Fe3Co3Si2 (space group R3m, rhombohedral) | r2SCAN | volume of the unit cell (hexagonal axes, 24 atoms) 259.7 Å³
AlGa (space group Pnma) | PET-OMAD-S (machine-learned potential) | volume of the unit cell (8 atoms) 141.4 Å³
Li8Cu3ZnGe4 (space group P-43m, cubic) | r2SCAN+rVV10 | volume of the unit cell (Z = 1) 208.8 Å³
AcNiSn (space group P21/c, monoclinic) | r2SCAN | volume of the unit cell (Z = 4) 307.1 Å³
cubic TaC | PBE | volume of the unit cell (Z = 4) 89.82 Å³ | volume per atom 11.23 Å³
Ca3SiBr3 (space group Pm-3m, cubic) | PBEsol | volume of the unit cell (7 atoms) 203.6 Å³
Ti4RuCoCu2 (space group P4mm, tetragonal) | PBEsol | volume of the unit cell 109.6 Å³ | number of formula units Z 1 | volume per atom 13.70 Å³
SrV2O5 (space group C2/c, monoclinic) | r2SCAN+U | volume of the unit cell (Z = 4) 417.6 Å³ | volume per atom 13.05 Å³
Al5P2As2Sb (space group R3m, rhombohedral) | HISS | volume of the unit cell (hexagonal axes) 685.4 Å³ | number of formula units Z 3 | volume per atom 22.85 Å³
Ga5N3O3 (space group Pmm2, orthorhombic) | r2SCAN | volume of the unit cell 136.5 Å³ | number of atoms in the cell 11
Mg2SnGeO6 (space group R3) | PBE | volume of the unit cell (hexagonal axes) 323.2 Å³ | number of atoms in the cell 30
AlN (space group P-6m2, hexagonal) | PBEsol | volume of the unit cell (Z = 1) 17.65 Å³
KCoF4 (space group Pnma) | r2SCAN+U | volume of the unit cell 702.7 Å³ | number of atoms in the cell 48 | volume per atom 14.64 Å³
Sr6Bi2ON (space group Fm-3m, cubic) | r2SCAN+rVV10 | volume of the unit cell 1103 Å³ | number of atoms in the cell 40 | volume per atom 27.58 Å³
CdPbSeTe (space group P3m1) | MACE-MPA-0+D3(BJ) (machine-learned potential) | volume of the unit cell (Z = 1) 150.1 Å³ | volume per atom 37.52 Å³
Ti2Co8CuNi (space group P-4m2, tetragonal) | r2SCAN (remark: doubtful) | volume of the unit cell (Z = 1) 142.7 Å³
Pd2NiSn4 (space group R-3m, rhombohedral) | HSE06 | volume of the unit cell (hexagonal axes) 422.1 Å³ | number of formula units Z 3 | volume per atom 20.10 Å³
CdSnN2 (space group P3m1, trigonal) | PBE | volume of the unit cell 65.66 Å³ | number of formula units Z 1
3R-ScCuO2 | HISS | volume of the unit cell (hexagonal axes, Z = 3) 152.5 Å³ | volume per atom 12.71 Å³
Ca2SiO4 (space group P21/m) | r2SCAN+D3(BJ)-ATM | volume of the unit cell (14 atoms) 181.3 Å³
LiAsF6 (space group P42/m, tetragonal) | r2SCAN+rVV10 | volume of the unit cell 193.6 Å³ | number of atoms in the cell 16 | volume per atom 12.10 Å³
Na2Li2ZrO4 (space group C2/m) | MACE-MPA-0 (machine-learned potential) | volume of the unit cell 227.2 Å³ | number of formula units Z 2 | volume per atom 12.62 Å³
YScPdCu (space group F-43m) | SevenNet-0 (machine-learned potential) | volume of the unit cell 316.2 Å³ | number of formula units Z 4
Sc3S (space group Cmcm) | PET-OMAD-S (machine-learned potential) | volume of the unit cell (Z = 4) 305.9 Å³ | volume per atom 19.12 Å³